Calculated properties

In6GaAs2PSb4 (Cm)
functional: PET-MAD-S 1.6+D3(BJ) (machine-learned potential)
unit cell volume (Z = 2): 842.9 Å³

CaCuOS (Pmmm)
functional: PBE+U
unit cell volume: 66.50 Å³
number of atoms in the cell: 4
volume per atom: 16.62 Å³

Ta5NiGa3 (P6_3/mcm)
functional: DFT (r2SCAN)
unit cell volume: 286.6 Å³
number of formula units Z: 2

Mg3SnSSe3 (Cm)
functional: MACE-MPA-0 (machine-learned potential)
cell volume V (Z = 2): 354.3 Å³
volume per atom: 22.14 Å³

MgGeAs2 (Pna21)
functional: DFT (r2SCAN)
unit cell volume: 395.8 Å³
number of formula units Z: 4

GaO (Pbca)
functional: DFT (r2SCAN)
volume of the unit cell: 229.1 Å³
number of formula units Z: 8

FeAl (Pm-3m)
functional: revPBE+D3
unit cell volume (Z = 1): 22.72 Å³

Na3WMo2O6 (C2/m)
functional: DFT-PBE
conventional cell volume: 257.1 Å³
number of atoms in the cell: 24

CoTi4(PO4)6 (R-3)
functional: r2SCAN+U
unit cell volume (hexagonal axes): 1315 Å³
number of atoms in the cell: 105

Sc2Ni6B (P4/mmm)
functional: DFT (r2SCAN)
volume of the conventional unit cell: 106.5 Å³
number of atoms in the cell: 9

Ge2Sb2S2Te3 (R3m)
functional: rev-vdW-DF2
conventional cell volume (hexagonal axes): 772.1 Å³
number of formula units Z: 3

Zr6FeAl2 (P-62m)
functional: DFT (r2SCAN)
cell volume V: 182.5 Å³
number of atoms in the cell: 9

Cs2CuAuI6 (I4/mmm)
functional: MACE-MPA-0 (machine-learned potential)
unit cell volume (Z = 2): 866.4 Å³

FeB-type YCu (Pnma)
functional: DFT-PBE
cell volume (Z = 4): 171.4 Å³

Tl2MnSnTe4 (I-42m)
functional: DFT (r2SCAN)
unit cell volume (16 atoms): 533.6 Å³

β-LiAsSe2
functional: DFT (r2SCAN)
conventional cell volume (Z = 4): 365.0 Å³

CdCN2 (cadmium carbodiimide) (R-3m)
functional: PET-MAD-S 1.6 (machine-learned potential)
conventional cell volume (hexagonal axes, 12 atoms): 158.2 Å³

Rb3KO2 (P2_1/m)
functional: DFT (r2SCAN)
unit cell volume: 279.6 Å³
number of formula units Z: 2
volume per atom: 23.30 Å³

Sc6O (P-31m)
functional: DFT (r2SCAN)
volume of the conventional unit cell: 147.7 Å³
number of atoms in the cell: 7
volume per atom: 21.10 Å³

Na2YbHgAs2 (Pmc21)
functional: DFT (r2SCAN)
unit-cell volume: 278.2 Å³
number of formula units Z: 2
volume per atom: 23.18 Å³

IrCuBe2 (P4/mmm)
functional: DFT (r2SCAN)
volume of the unit cell: 41.68 Å³
number of atoms in the cell: 4

MgAl2F8 (C2/m)
functional: rVV10
cell volume V: 318.1 Å³
number of atoms in the cell: 22

BaBeSiO4 (Cm)
functional: DFT (r2SCAN)
unit cell volume: 191.2 Å³
number of formula units Z: 2

CrIr (P-6m2)
functional: revTPSS
cell volume V: 25.60 Å³
number of atoms in the cell: 2